gallium molybdate (Pbcn) by HSE06 -> total spin moment 0.00 μB per formula unit
SrCa2GeS4 (P21/c) by r2SCAN -> total spin moment 0.00 μB per formula unit